First-principles data

Compound	Symmetry	System	Method	Remark	Result
WRu3	Imm2	-	r²SCAN	-	energy above the convex hull 40 meV atom⁻¹; E_coh per atom 6.72 eV/atom; total DOS at the Fermi energy 0.78 per eV per atom; γ_band 7.32 mJ/(mol K²); ρ 14.37 g cm⁻³; ΔEf with SOC -0.007 eV/atom
Ni4S(001) slab	P-42_1c, tetragonal	5.0 Å slab	PBEsol+DMFT	-	electronic specific heat coefficient Cel/T 79.10 mJ/(mol K²)
YHfRu2	Fm-3m	-	r²SCAN	-	energy above the convex hull 52 meV atom⁻¹; E_coh per atom 6.32 eV/atom; total DOS at the Fermi energy 0.40 per eV per atom; γ_band 3.76 mJ/(mol K²); ρ 10.82 g cm⁻³; ΔEf with SOC -0.555 eV/atom
Gd2GePo	R-3m	-	r2SCAN+rVV10	-	energy above the convex hull 0.0 meV atom⁻¹; E_coh per atom 4.98 eV/atom; total DOS at the Fermi energy 0.09 per eV per atom; γ_band 0.88 mJ/(mol K²); ρ 8.47 g cm⁻³; ΔEf with SOC -1.163 eV/atom
Sc2CuAu2ZnAl2	P-4m2, tetragonal	-	r²SCAN	-	energy above the convex hull 57 meV atom⁻¹; E_coh per atom 4.02 eV/atom; total DOS at the Fermi energy 0.21 per eV per atom; γ_band 4.00 mJ/(mol K²); ρ 8.41 g cm⁻³; ΔEf with SOC -0.608 eV/atom
La3MnAl3Ge2	P-62m, hexagonal	-	r²SCAN	-	energy above the convex hull 35 meV atom⁻¹; E_coh per atom 4.39 eV/atom; total DOS at the Fermi energy 0.43 per eV per atom; γ_band 9.18 mJ/(mol K²); ρ 5.65 g cm⁻³
SrCa2Cu2	P4/mbm, tetragonal	-	r²SCAN	-	energy above the convex hull 85 meV atom⁻¹; E_coh per atom 2.75 eV/atom; total DOS at the Fermi energy 0.87 per eV per atom; γ_band 10.25 mJ/(mol K²); ρ 3.50 g cm⁻³
Zr2PdLi3Al2	P3m1, trigonal	-	PBEsol+DMFT	-	electronic specific heat coefficient Cel/T 12.424 mJ/(mol K²)
amorphous Si-La-B-O-N (cation ratio Si:La:B = 60:24:16, N/(N+O) = 0.45)	-	-	r2SCAN+rVV10	a learned potential made the glass	vibrational entropy (300 K) 1.82 k_B per atom; E_ZPE 99.0 meV atom⁻¹
Y2FeO5	Pnma, orthorhombic	-	r2SCAN+U	-	lattice vibrational entropy at 50 K 7.2 J/(mol K); lattice vibrational entropy at 100 K 34.4 J/(mol K); lattice vibrational entropy at 200 K 99.2 J/(mol K); lattice vibrational entropy at 298 K 156.8 J/(mol K); lattice vibrational entropy at 600 K 279.2 J/(mol K); lattice vibrational entropy at 1000 K 376.8 J/(mol K)
olivine-type CaYGaO4	-	-	r²SCAN	-	CV,m at 50 K 17.5 J/(mol K); CV,m at 100 K 55.3 J/(mol K); CV,m at 200 K 110.6 J/(mol K); CV,m at 298 K 137.2 J/(mol K); CV,m at 600 K 163.1 J/(mol K); CV,m at 1000 K 170.1 J/(mol K)
KLi2P	Pmmn, orthorhombic	-	r2SCAN, harmonic	-	high-to-low edge ratio of the lowest-lying vibrational band gap at the r2SCAN level (1 if no gap opens) 1; zero-point energy (r2SCAN) 45.9 meV atom⁻¹; DFT (r2SCAN) vibrational entropy at T = 298 K 108.4 J/(mol K)
Mn5Pt	Cmmm	+3.38% shear strain between [001] and [100]	PBEsol+DMFT	-	electronic specific heat coefficient Cel/T 69.00 mJ/(mol K²)
CoIr5Al6	Cmmm, orthorhombic	-	r²SCAN	-	energy above the convex hull 0.0 meV atom⁻¹; E_coh per atom 6.13 eV/atom; total DOS at the Fermi energy 0.17 per eV per atom; γ_band 4.9 mJ/(mol K²); ρ 12.43 g cm⁻³; ΔEf with SOC -0.948 eV/atom
Rh2Pt6In	P4_2/mnm, tetragonal	-	r²SCAN	-	energy above the convex hull 39 meV atom⁻¹; E_coh per atom 5.43 eV/atom; total DOS at the Fermi energy 1.03 per eV per atom; γ_band 21.78 mJ/(mol K²); ρ 17.95 g cm⁻³; ΔEf with SOC -0.158 eV/atom
ScMn2B6	Immm, orthorhombic	-	PBEsol+DMFT	-	electronic specific heat coefficient Cel/T 21.492 mJ/(mol K²)